PBEsol on HSE06 bands + SOC run on ZnSiN₂ (R3m), +0.75% biaxial strain in the (0001) plane finished: electron mobility at 300 K (mean over directions) = 687.3 cm²/(V s), electron mobility at 300 K (in the strained plane, on average) = 810.8 cm²/(V s), electron mobility at 300 K (normal to the strained plane) = 440.2 cm²/(V s), hole mobility at 300 K (mean over directions) = 43.31 cm²/(V s), hole mobility at 300 K (in the strained plane, on average) = 59.82 cm²/(V s), hole mobility at 300 K (normal to the strained plane) = 10.29 cm²/(V s)
PBEsol on HSE06 bands + SOC run on rocksalt MgSe, +1.8% shear strain between [110] and [001] finished: electron mobility at 300 K (mean over directions) = 145.8 cm²/(V s), hole mobility at 300 K (mean over directions) = 34.64 cm²/(V s)
PBEsol on HSE06 bands + SOC run on Mg2Si (Fm-3m) finished: electron mobility at 300 K (mean over directions) = 514.8 cm²/(V s), electron mobility at 300 K (along the stress) = 514.8 cm²/(V s), electron mobility at 300 K (across the stress, on average) = 514.8 cm²/(V s) [experiment: electron mobility 400 cm²/(V s) (298 K)]
PBEsol on HSE06 bands + SOC run on cubic BAs, +1.6% biaxial strain in the (111) plane finished: electron mobility at 300 K (mean over directions) = 1112 cm²/(V s), electron mobility at 300 K (in the strained plane, on average) = 1185 cm²/(V s), electron mobility at 300 K (normal to the strained plane) = 966.1 cm²/(V s), hole mobility at 300 K (mean over directions) = 4211 cm²/(V s), hole mobility at 300 K (in the strained plane, on average) = 2164 cm²/(V s), hole mobility at 300 K (normal to the strained plane) = 8305 cm²/(V s)
PBEsol on HSE06 bands + SOC run on InN, -0.8% biaxial strain in the (0001) plane finished: electron mobility at 300 K (mean over directions) = 4836 cm²/(V s), electron mobility at 300 K (in the strained plane, on average) = 4730 cm²/(V s), electron mobility at 300 K (normal to the strained plane) = 5048 cm²/(V s), hole mobility at 300 K (mean over directions) = 58.98 cm²/(V s), hole mobility at 300 K (in the strained plane, on average) = 65.23 cm²/(V s) [experiment: unstrained InN (wurtzite, P63mc): electron mobility 3200 cm²/(V s), hole mobility 30 cm²/(V s) (300 K)]
PBEsol on HSE06 bands + SOC run on BeCdSSe (P3m1), -0.75% biaxial strain in the (0001) plane finished: electron mobility at 300 K (mean over directions) = 356.1 cm²/(V s), electron mobility at 300 K (in the strained plane, on average) = 286.3 cm²/(V s), electron mobility at 300 K (normal to the strained plane) = 495.5 cm²/(V s), hole mobility at 300 K (mean over directions) = 67.70 cm²/(V s), hole mobility at 300 K (in the strained plane, on average) = 86.41 cm²/(V s), hole mobility at 300 K (normal to the strained plane) = 30.26 cm²/(V s)
PBEsol on HSE06 bands + SOC run on antifluorite Na₂S finished: electron mobility at 300 K (mean over directions) = 82.77 cm²/(V s)
PBEsol on HSE06 bands + SOC run on ZnO, at 12 GPa finished: electron mobility at 300 K (mean over directions) = 227.8 cm²/(V s), electron mobility at 300 K (in the basal plane) = 250.7 cm²/(V s), electron mobility at 300 K (along c) = 181.8 cm²/(V s) [experiment: ZnO (P63mc) at ambient pressure: electron mobility 167 cm²/(V s) (along c); ZnO (wurtzite, P63mc) at ambient pressure: electron mobility 150 cm²/(V s) (single crystal, in the basal plane, 300 K, Hall mobility); ZnO (zincite, P63mc) at ambient pressure: electron mobility 200 cm²/(V s) (lattice mobility)]
PBEsol on HSE06 bands + SOC run on GaAs finished: electron mobility at 300 K (mean over directions) = 9134 cm²/(V s), hole mobility at 300 K (mean over directions) = 400.5 cm²/(V s) [experiment: electron mobility 8500 cm²/(V s) (cubic, 300 K), hole mobility 400 cm²/(V s) (low field)]
PBEsol on HSE06 bands + SOC run on MgCaO₂ (R3̄m) finished: electron mobility at 300 K (mean over directions) = 190.3 cm²/(V s), electron mobility at 300 K (in the basal plane) = 191.1 cm²/(V s), electron mobility at 300 K (along c) = 188.8 cm²/(V s)
PBEsol on HSE06 bands + SOC run on rocksalt MgS (Fm3̄m) finished: electron mobility at 300 K (mean over directions) = 141.0 cm²/(V s), electron mobility at 300 K (along the stress) = 141.0 cm²/(V s), electron mobility at 300 K (across the stress, on average) = 141.0 cm²/(V s)
PBEsol on HSE06 bands + SOC run on rocksalt CaSe (Fm3̄m), at 3 GPa finished: electron mobility at 300 K (mean over directions) = 95.36 cm²/(V s), hole mobility at 300 K (mean over directions) = 59.55 cm²/(V s)